Calculated properties

## BaZrO3 (space group I4/mcm, #140), Va_Ba defect, Δμ at the growth limit of lowest defect ΔHf
r2SCAN with HSE06 band edges results
E_form (EF at midgap): 0.36 eV

## K2Na4Be2O5 (space group P42/mnm, #136), F_O defect, 8j site at (0.23, 0.23, 0.36), most favorable growth conditions for the defect
r2SCAN with HSE06 band edges results
remark: further charges may be stable
E_form (EF at midgap): 0.27 eV

## chalcopyrite CuAlS2 (space group I-42d, #122), Va_S defect, Δμ at the growth limit of lowest defect ΔHf
r2SCAN with HSE06 band edges results
E_form (EF at midgap): 2.21 eV

## 2H-WS2 (space group P63/mmc, #194), Si_W defect, Δμ at the growth limit of lowest defect ΔHf
r2SCAN+rVV10 with HSE06 band edges results
E_form (EF at midgap): 3.43 eV

## Na3Ag3W2O6F6 (space group R-3, #148), N_O defect, chemical potentials set by the host's decomposition products
r2SCAN with HSE06 band edges results
E_form (EF at midgap): 3.73 eV

## GaAl3N4 (space group Pm, #6), Al_i defect, Δμ at the growth limit of lowest defect ΔHf
r2SCAN with HSE06 band edges results
E_form (EF at midgap): 7.21 eV

## hexagonal SrAl2O4 (space group P63, #173), Cr_Al defect, Wyckoff 6c, x = 0.02, y = 0.34, z = 0.31, in the chemical potential limit that most favors the defect
r2SCAN with HSE06 band edges results
E_form (EF at midgap): 1.10 eV

## Cd2SnSiP4 (space group I-4, #82), Sb_Sn defect, Δμ at the growth limit of lowest defect ΔHf
r2SCAN with HSE06 band edges results
E_form (EF at midgap): 1.01 eV